Calculations on Y2Pd3AuGa4 (P-4m2) with r2SCAN yield a perceptual lightness L* of 81, a redness (a*) of 3, a b* of 13 and a chroma in the CIE L*a*b* colour space of 13.

Calculations on Th2Tl (#140) with r2SCAN yield a perceptual lightness L* of 86, a redness (a*) of -3, a b* of 2 and a chroma in the CIE L*a*b* colour space of 3.

Calculations on Mo2Ga5 (P4/mbm) with r2SCAN yield a perceptual lightness L* of 77, a redness (a*) of 4, a b* of 2 and a chroma in the CIE L*a*b* colour space of 4.

With r2SCAN, we obtain for La3IrPt2Zn3 (#189) a perceptual lightness L* of 74, a redness (a*) of 12, a b* of 4 and a chroma in the CIE L*a*b* colour space of 12.

Calculations on BaCa2Rh (#63) with r2SCAN yield a perceptual lightness L* of 77, a redness (a*) of 1, a b* of 2 and a chroma in the CIE L*a*b* colour space of 2.

With r2SCAN, we obtain for SrRhPd2Ga4 (#166) a perceptual lightness L* of 78, a redness (a*) of -3, a b* of 17 and a chroma in the CIE L*a*b* colour space of 17.

Calculations on Sr5Al5Bi (#187) with r2SCAN yield a perceptual lightness L* of 76, a redness (a*) of 5, a b* of -2 and a chroma in the CIE L*a*b* colour space of 5.

With r2SCAN, we obtain for PrNiGe (#62) a perceptual lightness L* of 72, a redness (a*) of 3, a b* of -1 and a chroma in the CIE L*a*b* colour space of 3.